Calculated properties

With r2SCAN, we obtain for the Mössbauer hyperfine parameters of 119Sn in monoclinic RhAu2Sn4 (C2/m, No. 12) a mean isomer shift against CaSnO3 or SnO2 of 2.17 mm/s. With MS1, we obtain for monoclinic K2SrI4 (C2/m, No. 12) (remark: doubtful) a mean electron mass of 0.41 electron masses. Calculations on a bilayer with ZrSSe on top of HfS2 with HSE06 with r2SCAN's spin-orbit shift yield a theoretical lower sheet's gap of 2.01 eV and a theoretical upper sheet's gap of 1.38 eV. Calculations on a triclinic CuPO3F(010) slab (P-1, No. 2) (terminated by a half layer of O over CuO, F, P, O, a half layer of O and F) with r2SCAN yield an outer atoms move out from slab middle (O) of -0.08 Å. Calculations on trigonal W3MoSe6S2 (P3m1, No. 156) with r2SCAN and r2SCAN+rVV10 (remark: signs depend on the cell's orientation) yield an ions' part of the Pockels coefficient (r22) of -0.02 pm/V, an ions' part of the Pockels coefficient (r33) of 0.00 pm/V, an ions' part of the Pockels coefficient (r51) of 0.00 pm/V and an ions' part of the Pockels coefficient (r13) of 0.00 pm/V. With r2SCAN+rVV10, we obtain for monoclinic Pb(OH)Br (C2/m, No. 12) an energy of formation of -1.19 eV per atom. With HSE06+SOC, we obtain for ZnS0.5625Se0.125Te0.3125/ZnSe on GaAs(001) an electron barrier from the first layer into the second of -0.127 eV, a hole barrier from the first layer into the second of 0.365 eV, a theoretical first layer's gap of 2.080 eV and a theoretical second layer's gap of 2.318 eV. Calculations on tetragonal Zr2Pd9Ga (P4/mmm, No. 123) with r2SCAN yield a unscreened plasma energy of free electrons of 2.95 eV, a least unscreened plasma energy over polarisations of 2.72 eV, a lowest plasmon of 9.41 eV, a sunlight absorbed by an opaque piece of 43 %, a daylight through a 10 nm film of 11 % and a width of hyperbolic range of 0.00 eV.